DFT results

Formula; Space group; System; Functional; Result
SrZnOSe; P63mc; -; r2SCAN+rVV10; volume 20.4 Å³/atom
Be2CrO3; P42/mmc; transition: Néel; r2SCAN+U fit to orders, Monte Carlo; Néel temperature by the fit to orders 794 K
Ta3O7F; Cmm2; -; HSE06 hybrid DFT; theoretical least direct gap 4.63 eV
zirconium silicon sulfide; I4/mmm; -; PBEsol with the coupling to phonons; Sommerfeld coefficient γ 3.16 mJ/(mol K²)
CaCrF7; Imma; -; r2SCAN+U; "density 2.51 g/cm³; energy above competing phases 40 meV/atom"
AlCr2AsO8; Imm2; -; r2SCAN meta-GGA; "density 5.03 g/cm³; cohesive energy 5.17 eV/atom; states at Fermi level 0.111 per eV per atom"
indium monoselenide; -; nanosheet, biaxially strained in plane by +3%; DFT (PBEsol); theoretical band gap 1.62 eV
tetragonal TiSnO3; -; -; r2SCAN+rVV10; energy of formation -2.52 eV/atom
LuSc(BO3)2; P2/c; -; r2SCAN meta-GGA; "mean mass of the heavier carrier 2.18 mₑ; ratio of the heavier carrier's mean mass to the lighter one's 1.17"
Nb2CN; P-6m2; -; r2SCAN+rVV10; "density 7.90 g/cm³; cohesive energy 7.34 eV/atom; states at Fermi level 0.493 per eV per atom"
LuMgIn2; P4/mmm; -; r2SCAN meta-GGA; energy of formation -0.43 eV/atom
BaIn2Te4; Ama2; -; r2SCAN+rVV10; "density 5.43 g/cm³; energy above competing phases 11 meV/atom; cohesive energy 3.45 eV/atom"